Crystal  Method  Remark  Phonon entropy at 300 K [k_B per atom]  Zero point energy E_ZP [meV per atom]
amorphous N52Si48 at 2.686 g/cm³  r²SCAN+rVV10  a learned potential made the glass  1.34  102
amorphous La65Al35 oxide  r²SCAN+rVV10  a learned potential made the glass  2.71  63.1
amorphous 88.9SiO₂·11.1B₂O₃  r²SCAN+rVV10  a learned potential made the glass; the cells have voids  1.67  110
amorphous 94.2SiO₂·5.8La₂O₃  r²SCAN+rVV10  a learned potential made the glass  1.84  99.8
amorphous 48.8Nb₂O₅-31.5TiO₂-8.7Al₂O₃-11SiO₂ (mol%)  r²SCAN+rVV10  a learned potential made the glass  2.16  76.3
amorphous 29ZrO₂-28TiO₂-23SrO-20SiO₂ (mol%)  r²SCAN+rVV10  a learned potential made the glass  2.27  74.7
amorphous Cu₆₇Co₂₂P₁₁ alloy  DFT (r2SCAN)  a learned potential made the glass; the alloy has partly unmixed; some cells are partly ordered  3.91  33.9
a-Si₁₃C₆₁H₂₆ (ρ = 2.072 g/cm³)  r²SCAN+rVV10  a learned potential made the glass  0.864  183
a-Si₃₈C₃₈H₂₄ (ρ = 1.773 g/cm³)  r²SCAN+rVV10  a learned potential made the glass  1.146  136
amorphous 54HfO₂·24TiO₂·22ZrO₂  r²SCAN+rVV10  a learned potential made the glass  2.27  70.0
amorphous Fe₉₁Ta₉ alloy  DFT (r2SCAN)  a learned potential made the glass; some cells are partly ordered  3.64  36.0
amorphous 71TiO₂-29Ta₂O₅ (mol%)  r²SCAN+rVV10  a learned potential made the glass  2.24  73.5